First-principles data

ScSbS3 (space group Pnma), compare: mixture
functional: BEEF-vdW against the same mixture relaxed again
energy in BEEF-vdW above the mixture of its competing phases: -4 meV per atom